DFT results

[r²SCAN] ScAg₂Au₂ (space group I4/m), disordered solid solution: mixing energy = -44.5 meV/atom, interaction parameter = -0.222 eV per shared site, density = 12.27 g/cm³, volume above Vegard's law = 0.0 %
[r²SCAN] ZrRhIn (space group P-62m): states at the Fermi level per eV per atom of its element (Zr 4d) = 0.82, states at the Fermi level per eV per atom of its element (Rh 4d) = 0.54, states at the Fermi level per eV per atom of its element (In 5s) = 0.021, states at the Fermi level per eV per atom of its element (In 5p) = 0.57
[r²SCAN+U] cadmium vanadium fluoride CdVF₆ (space group P-1): energy above hull = 0.0 meV/atom, density = 4.19 g/cm³
[HSE06] CsGaGeO₄ (space group P6₃): calculated least direct gap = 5.24 eV, calculated band gap with spin-orbit coupling = 5.18 eV
[GGA-PBEsol] rock salt YS, (001) surface, thickness t = 16.4 Å: density of states within about 0.2 eV of the Fermi level = 0.396 states/eV per atom
[r²SCAN] Ca₂Al₃O₆F (space group P-1): nearest neighbours (Al–O) = 1.73 Å, nearest neighbours (Ca–F) = 2.29 Å, nearest neighbours (Ca–O) = 2.34 Å
[r²SCAN+rVV10] amorphous Ta63Hf37 oxide (remark: a learned potential made the glass): electronic dielectric constant = 4.34, static dielectric constant = 20.1
[r²SCAN+U] strontium nickel fluoride SrNiF₄ (space group I4/mcm): magnetisation = 0.28 T
[LDA] tin mercury sulfide SnHg₃S₄ (space group P-43m): volume = 26.4 Å³/atom
[DD-RSH-CAM] ZrO2 (space group Pca21), W on Zr's site (remark: further charges may be stable): zero phonon line (hole capture at charge +1) = 3.37 eV, relaxation energy (hole capture at charge +1) = 1.09 eV, mean phonon energy (hole capture at charge +1) = 77 meV, lower bound on the Huang Rhys factor (hole capture at charge +1) = 14.1
[r²SCAN] nickel indium germanide Ni₂InGe (space group P2₁/m): unscreened plasma energy of free electrons = 6.14 eV, least unscreened plasma energy over polarisations = 4.96 eV, lowest plasmon = 14.54 eV, plasmonic quality −ε1/ε2 at 633 nm = 0.40, sunlight absorbed by an opaque piece = 37 %, daylight through a 10 nm film = 32 %
[r²SCAN] barium lanthanum oxide Ba₃LaO₄ (space group I4/mmm): resistivity times mean free path along worst axis = 36.9 ×10⁻¹⁶ Ω m²